First-principles data

formula, symmetry, method, result
LuHfNO2, I212121, r2SCAN, unit cell volume 254.8 Å³; number of formula units Z 4
L12 CuPd3, -, PBEsol, unit cell volume (4 atoms) 55.25 Å³
Ba3Tb2P4S16, Pbcn, optB88-vdW, unit cell volume (100 atoms) 2497 Å³
CdZnSe2, R3m, optB88-vdW, unit cell volume (hexagonal axes) 321.6 Å³; number of formula units Z 3
Ta7In, Cmmm, PBEsol, unit cell volume (Z = 2) 287.7 Å³
TaN, P-62m, MACE-MPA-0 (machine-learned potential), unit cell volume (Z = 3) 66.98 Å³; volume per atom 11.16 Å³
TiGe, F-43m, PBEsol, unit cell volume 191.2 Å³; number of formula units Z 4
D019 trititanium aluminide, -, PBEsol, unit cell volume 128.7 Å³; number of formula units Z 2; volume per atom 16.09 Å³
K2Pb2Se3, R3, r2SCAN, "unit cell volume (hexagonal axes, Z = 6) 1376 Å³; volume per atom 32.77 Å³"
Sr2Ru5B4, Fmmm, r2SCAN, unit cell volume 637.1 Å³; number of atoms in the cell 44; volume per atom 14.48 Å³
eulytine (bismuth orthosilicate), -, r2SCAN+rVV10, unit cell volume 1075 Å³; number of formula units Z 4
ZrS2Br12, R-3m, r2SCAN+rVV10, unit cell volume (hexagonal axes) 1663 Å³; number of formula units Z 3